First-principles data

| Formula | Space group | Functional | Index of refraction computed with r²SCAN | r2SCAN birefringence |
|---|---|---|---|---|
| strontium zirconium nitride SrZrN2 | #166 | r2SCAN, on the structure from r2SCAN+rVV10, of the electrons alone, at long wavelengths | 3.018 | 0.205 |